DFT results

monoclinic As1 Co1 O4 in C2/m, No. 12; r2SCAN+rVV10; unit-cell volume: 122.4 Å³; number of atoms in the cell: 12